Computed values

| formula | functional | result |
|---|---|---|
| Fm-3m Ca(111) on Fddd RuGa2(001) | r²SCAN+rVV10 | shortest distance across 2.85 Å; interface dipole -1.69 eV |
| Pd(110) [Fm-3m]/In2Si2O7(110) [C2/m] interface | r²SCAN+rVV10 | shortest distance across 2.16 Å; interface dipole -0.529 eV |
| V3Si(100) [Pm-3n]/Cs2TeCl6(100) [Fm-3m] interface | r²SCAN+rVV10 | shortest distance across 2.34 Å; interface dipole 0.36 eV |
| P63/mmc Ti2AlN(0001) on Pnma La2TiO5(001) | r²SCAN+rVV10 | shortest distance across 2.02 Å; interface dipole 3.00 eV |
| MnAs(10-10) [P63/mmc]/MgO(100) [Fm-3m] interface | r²SCAN+rVV10 | shortest distance across 2.92 Å; interface dipole 0.42 eV |
| LaS(100) [Fm-3m]/BaMg2P2(10-11) [P-3m1] interface | r²SCAN+rVV10 | shortest distance across 2.54 Å; interface dipole -0.39 eV |
| F-43m CdSe(100) on P-4m2 AlInAs2(001) [zincblende (100)], fit 4 | r²SCAN+rVV10 | shortest distance across 2.50 Å |
| C2/c Cu6Sn5(001) on C2/c Y2SiO5(20-1) | r²SCAN+rVV10 | shortest distance across 1.94 Å; interface dipole 0.858 eV |